Y2HfNiCu2Al3 in No. 38 was studied in r2SCAN meta-GGA, where its bulk modulus B equals 103 GPa. Within r2SCAN+rVV10, La3BiS6 in No. 148 is found to have a bulk modulus B of 62 GPa. Zr3Mn4Ge4 in No. 71 was studied in r2SCAN meta-GGA, where its bulk modulus B equals 110 GPa. AgSn4 in P4/nbm was studied in r2SCAN meta-GGA, where its bulk modulus B equals 51 GPa.